Computed values

Ru6Ta7B8 (No. 175), point defect Ga(B) (6-fold site), 1-in-16 replacement
functional: r2SCAN
average DOS within approximately ±0.4 eV of the Fermi level: 0.407 states/eV per atom

amorphous Si2N2O, Cu on Si's site, mean over sites
functional: HSE06
remark: this method missed its lab check in oxides; a learned potential made the glass
vertical CTL (0 → -1) vs. VBM: 1.78 eV
0 → -1 charge transition level below the conduction band bottom, atoms fixed in the relaxed structure of charge state 0: 3.00 eV
vertical CTL (-1 → -2) vs. VBM: 2.86 eV
-1 → -2 charge transition level below the conduction band bottom, atoms fixed in the relaxed structure of charge state -1: 1.82 eV
vertical CTL (-2 → -1) vs. VBM: 1.25 eV
-2 → -1 charge transition level below the conduction band bottom, atoms fixed in the relaxed structure of charge state -2: 3.43 eV